Computed values

[PBEsol] In₄AsP₃ (No. 8): unit cell volume = 416.8 Å³, number of atoms in the cell = 16, volume per atom = 26.05 Å³
[PBEsol] Pb₃SiO₈ (No. 71): unit cell volume = 298.9 Å³, number of atoms in the cell = 24
[HSE06+D3] Si₂Se (No. 59): unit cell volume = 124.4 Å³, number of formula units Z = 2
[r2SCAN] intermetallic Ti₃Ru₂Al (No. 123): unit cell volume (Z = 1) = 89.32 Å³, volume per atom = 14.89 Å³
[r2SCAN] intermetallic ScAgSn₂ (No. 123): unit cell volume (Z = 1) = 86.44 Å³
[r2SCAN+SOC] intermetallic RuPtZnAl (No. 216): unit cell volume (Z = 4) = 217.0 Å³, volume per atom = 13.56 Å³
[r2SCAN] Mg₃CdS₃Se (No. 8): unit cell volume = 387.2 Å³, number of atoms in the cell = 16
[PBEsol] intermetallic RuPt (No. 51): unit cell volume = 56.76 Å³, number of atoms in the cell = 4
[r2SCAN] Ag₅FCl₄ (No. 139): unit cell volume = 426.3 Å³, number of atoms in the cell = 20, volume per atom = 21.31 Å³
[r2SCAN] lutetium zirconium manganese boride (LuZrMnB₆) (No. 51): unit cell volume (18 atoms) = 172.6 Å³
[GFN1-xTB (tight binding)] niobium titanium carbide (NbTi₃C₄) (No. 65): unit cell volume (16 atoms) = 149.2 Å³
[LDA] hafnium niobium carbide (HfNb₃C₄) (No. 221): unit cell volume (Z = 1) = 88.72 Å³